DFT results

formula; space group; functional; result
IrRuFeNb; Pmmm, orthorhombic; r²SCAN; "interband ε2 at 3 eV 30; interband ε2 at 5 eV 9.8"
TaVNi; Amm2; r²SCAN; "interband ε2 at 0.5 eV 127; interband ε2 at 0.75 eV 78; interband ε2 at 1 eV 58; interband ε2 at 1.25 eV 43; interband ε2 at 1.5 eV 39; interband ε2 at 2 eV 28"
In₅RhPr; P4/mmm, tetragonal; r²SCAN; "interband ε2 at 0.5 eV 33; interband ε2 at 0.75 eV 31; interband ε2 at 1 eV 28; interband ε2 at 1.25 eV 24; interband ε2 at 1.5 eV 26; interband ε2 at 2 eV 26"
DyPt2Si2; I4/mmm; r²SCAN; "interband ε2 at 0.5 eV 42; interband ε2 at 0.75 eV 41; interband ε2 at 1 eV 29; interband ε2 at 1.25 eV 22; interband ε2 at 1.5 eV 19; interband ε2 at 2 eV 12"